First-principles data

Sc4AlSnN2 [P-6m2, hexagonal] by r²SCAN -> interband ε_2 at 0.5 eV 36, interband ε_2 at 0.75 eV 31, interband ε_2 at 1 eV 29, interband ε_2 at 1.25 eV 27, interband ε_2 at 1.5 eV 16, interband ε_2 at 2 eV 14
MnAl [I41/amd] by r²SCAN -> interband ε_2 at 3 eV 13, interband ε_2 at 5 eV 8.4
Sc2PtSb [Amm2] by r²SCAN -> interband ε_2 at 3 eV 14, interband ε_2 at 5 eV 9.3
HfRh5Ga4 [P4/mmm, tetragonal] by r²SCAN -> interband ε_2 at 0.5 eV 35, interband ε_2 at 0.75 eV 26, interband ε_2 at 1 eV 27, interband ε_2 at 1.25 eV 32, interband ε_2 at 1.5 eV 23, interband ε_2 at 2 eV 17
Ba2CaAlSn2 [Ibam, orthorhombic] by r²SCAN -> interband ε_2 at 0.5 eV 33, interband ε_2 at 0.75 eV 8.3, interband ε_2 at 1 eV 9.7, interband ε_2 at 1.25 eV 13, interband ε_2 at 1.5 eV 10, interband ε_2 at 2 eV 18
Sr2Ga7Sn [P-4m2, tetragonal] by r²SCAN -> interband ε_2 at 0.5 eV 34, interband ε_2 at 0.75 eV 26, interband ε_2 at 1 eV 21, interband ε_2 at 1.25 eV 21, interband ε_2 at 1.5 eV 24, interband ε_2 at 2 eV 27
ordered Hf0.5Ti0.5In [P4/mmm, tetragonal] by r²SCAN -> interband ε_2 at 3 eV 14, interband ε_2 at 5 eV 14
Nb5Si3 [I4/mcm, tetragonal] by r²SCAN -> interband ε_2 at 0.5 eV 77, interband ε_2 at 0.75 eV 55, interband ε_2 at 1 eV 45, interband ε_2 at 1.25 eV 32, interband ε_2 at 1.5 eV 30, interband ε_2 at 2 eV 24